Calculated properties

r2SCAN + spin-orbit coupling predicts that ordered Zr$_{0.2}$Ti$_{0.8}$Mn (space group P4/mmm, #123) has a spin part of the magnetisation of 0.56 T.

r2SCAN predicts that intermetallic Nb$_{2}$MnRh$_{3}$ (space group Cmmm, #65) has an electric field gradient (EFG) V$_{zz}$ at niobium nuclei of 1.40 ×10²¹ V/m², an electric field gradient asymmetry η at the niobium nucleus of 0.09, a modulus of the niobium nuclear quadrupole coupling e²Qq/h of 10.9 MHz, a highest NQR transition frequency for Nb of 1.81 MHz, an electric field gradient (EFG) V$_{zz}$ at manganese nuclei of 1.02 ×10²¹ V/m² and an electric field gradient asymmetry η at the manganese nucleus of 0.59.

r2SCAN predicts that intermetallic TiTaFe$_{2}$ (space group Fm$\bar{3}$m, #225) has an interband ε$_{2}$ at 3 eV of 21 and an interband ε$_{2}$ at 5 eV of 14.

r2SCAN+rVV10 gives BaPdZnSb$_{2}$ (barium palladium zinc antimonide) (space group P4/nmm, #129) a Fermi-level density of states g(E$_{F}$) in the presence of SOC of 0.27 per eV per atom.

r2SCAN shifted to the HSE06 gap gives KNaBeH$_{4}$ (potassium sodium beryllium hydride) (space group P6$_{3}$, #173) an energy at which direct absorption first reaches 1 per micrometre of 5.86 eV, a calculated absorption onset relative to the band gap of 0.20 eV, an energy at which direct absorption first reaches 10 per micrometre of 5.89 eV, a direct absorption coefficient at 589 nm of 0.00 per μm and a theoretical maximum power conversion efficiency of a 0.5 μm thick solar cell from direct absorption of 0.0 %.

r2SCAN gives the 193Ir nuclear gamma resonance (NGR) spectrum of intermetallic IrCu$_{2}$Zn (space group I$\bar{4}$m2, #119) an Ir Mössbauer isomer shift with respect to iridium metal of -0.44 mm/s.

r2SCAN predicts that a-In$_{0.54}$Zn$_{0.46}$O$_{1.27}$ (remark: a learned potential made the glass) has a zero-frequency dielectric constant of 14.620.

r2SCAN+rVV10 predicts that Ti2Se3S (space group P-3m1) has a stiffness matrix element C$_{11}$ of 124 GPa, a stiffness matrix element C$_{12}$ of 27.8 GPa, a stiffness matrix element C$_{13}$ of 12.0 GPa, a stiffness matrix element C$_{33}$ of 38.8 GPa, a stiffness matrix element C$_{44}$ of 13.1 GPa and a stiffness matrix element C$_{14}$ of -3.8 GPa.